Calculated properties

compound; space group; case; theory; formation energy per atom [eV atom⁻¹]
tetragonal ThOSe; P4/nmm; -; vdW-DF2; -3.13
monoclinic U2Ca3SrN6; C2/m; -; r²SCAN; -1.47
rhombohedral ScY3Te6; R-3; -; r²SCAN+rVV10; -1.54
monoclinic HgPb3STe3; Pm; -; HSE; -0.33
hexagonal Li6SbAs; P-6m2; SL with (m, n) = (1, 1); BEEF-vdW; -0.65
orthorhombic Ge7V3O20; Cmmm; -; r²SCAN+U; -2.08
tetragonal OsLaGe3; I4mm; -; rev-vdW-DF2; -0.44
trigonal Mo4W2Nb3; P-3m1; -; r²SCAN; -0.10